I41/amd Mo2N(001) on Ibam SiSe2(010)
functional: r2SCAN+rVV10
remark: this method failed a lab check: work of separation
work of interfacial separation: 1.59 J/m^2

Pn-3m SiC2N4(100) on Fm-3m CaO(100)
functional: r2SCAN+rVV10 with HSE06 band edges
valence band offset ΔEv (positive if lower in the substrate): 0.48 eV
conduction band offset ΔEc (positive if lower in the substrate): 0.73 eV

BaP2 (P21/c), (001) facet, terminated by P over Ba and P, from the bulk band edges
functional: r2SCAN+rVV10
E_vac − E_CBM: 3.0 eV

BiY3O7 (P-1)
functional: DFT (r2SCAN)
me* at 28° from b: 0.72 m_e
electron effective mass at 19° from the a axis: 0.87 m_e
me* at 35° from the ab-plane normal: 1.1 m_e

Au3Ca2 (P4/mbm)
functional: DFT (r2SCAN)
cell volume per atom: 23 Å³ per atom

AlGa3Cu4Se8 (P1)
functional: DFT (r2SCAN)
conduction-band density-of-states effective mass: 0.11 m_e
effective DOS Nc (T = 300 K): 8.8e+17 cm^-3
energy separation between the two lowest conduction bands: 1.29 eV
mh*: 0.71 m_e
density of states effective mass of holes: 0.80 m_e
valence-band effective DOS at 300 K: 1.8e+19 cm^-3

SnScRbTe3 (P21/m)
functional: r2SCAN+rVV10
formation energy per atom: -1.1 eV/atom

Ca2PdP3 (P21/c)
functional: DFT (r2SCAN)
bare plasma frequency ωpl: 1.88 eV
root-mean-square Fermi velocity: 2.65 ×10⁵ m/s
ρλ: 40.2 ×10⁻¹⁶ Ω m²
minimum plasma energy ħω_p: 1.31 eV
highest plasma frequency ωp in any direction: 2.40 eV
resistivity scaling figure of merit ρλ for the best axis: 28.1 ×10⁻¹⁶ Ω m²

CaFe2O4-type calcium gallate
functional: hybrid DFT (HSE06)
theoretical bandgap energy: 5.1 eV

ZnCdMg4O6 (P-3m1), -1.6% strain applied along the [0001] axis
functional: DFT (PBEsol)
lowest q = 0 optical phonon frequency ν_opt (minus sign if imaginary): 76.34 cm^-1
lattice thermal conductivity (κxx + κyy + κzz)/3 at 300 K: 9.283 W/(m·K)
lattice thermal conductivity perpendicular to the c axis at 300 K: 10.70 W/(m·K)
κl,avg (300 K, no isotope scattering): 9.553 W/(m·K)

RuNiCaO6 (C2)
functional: r2SCAN+U
remark: may be too low, without LO-TO splitting
largest phonon frequency in the Brillouin zone: 710 cm^-1

MgNa2Br4 (Cmmm)
functional: r2SCAN+rVV10
shortest Mg–Br bond length: 2.68 Å
shortest Na–Br bond length: 2.90 Å

C14H13CuN3OS (P-1)
functional: r2SCAN+rVV10
electric field gradient Vzz at Cu: -4.81 ×10²¹ V/m²
(Vxx − Vyy)/Vzz at the Cu site: 0.87
absolute value of the nuclear quadrupole coupling constant of copper: 25.6 MHz
frequency of the uppermost Cu NQR line: 14.3 MHz
electric field gradient Vzz at O: 11.8 ×10²¹ V/m²
(Vxx − Vyy)/Vzz at the O site: 0.55

Ir2La3Si4 (C2/m)
functional: DFT (r2SCAN)
formation energy per atom: -1.0 eV/atom

B2 potassium chloride
functional: r2SCAN+rVV10 and r2SCAN
electron Fröhlich coupling constant: 3.47
electron polaron binding energy: 96 meV
electron polaron effective mass: 0.85 m_e
dimensionless Fröhlich hole–phonon coupling constant: 7.42
average longitudinal optical (LO) phonon energy: 26 meV

Ag2SrSiS4 (I222)
functional: DFT (r2SCAN)
NLO coefficient d_powder: 2.38 pm/V
maximum SHG coefficient d for parallel pump and harmonic polarizations: 3.25 pm/V
Miller's ratio: 0.022 pm/V